Calculated properties

Mn₅Sc (space group F4̄3m) / DFT (r2SCAN) (remark: not the ground state; doubtful) / unit cell volume: 403.6 Å³ / number of atoms in the cell: 24
PtAgCu3 (space group R3m) / EAM (force field) / volume of the conventional unit cell (hexagonal axes): 202.7 Å³ / number of atoms in the cell: 15
La6BiSe3S2 (space group C2/m) / r2SCAN+rVV10 / unit cell volume (24 atoms): 684.5 Å³ / volume per atom: 28.52 Å³
Ti₂RaO₅ (space group Pnma) / r2SCANh / volume of the conventional unit cell: 450.6 Å³ / number of atoms in the cell: 32
ZrSnO4 (space group P2/c) / hybrid DFT (HSE06) / unit-cell volume (Z = 2): 145.7 Å³
SnBrF (space group P4/nmm) / DFT (r2SCAN) / unit cell volume: 132.7 Å³ / number of atoms in the cell: 6
zinc metatitanate (space group Cmc2₁) / DFT (PBEsol) / volume of the unit cell: 209.4 Å³ / number of atoms in the cell: 20
Au₃WMg₂ (space group P4/mmm) / r2SCAN+D3(BJ) / volume of the unit cell (Z = 1): 99.22 Å³ / volume per atom: 16.54 Å³
scacchite (manganous chloride) (space group R3̄m) / r2SCAN+D4 / conventional cell volume (hexagonal axes): 205.2 Å³ / number of atoms in the cell: 9 / volume per atom: 22.80 Å³
Zn₂PbTl₂S₄ (space group C2/m) / hybrid DFT (HSE06) / volume of the conventional unit cell (18 atoms): 461.5 Å³
In₅PAs₄ (space group R3m) / DFT (PBEsol) / cell volume V (hexagonal axes): 830.1 Å³ / number of formula units Z: 3 / volume per atom: 27.67 Å³
plutonium hexaboride (space group P4/mmm) / hybrid DFT (HSE06) / unit-cell volume: 69.54 Å³ / number of formula units Z: 1 / volume per atom: 9.934 Å³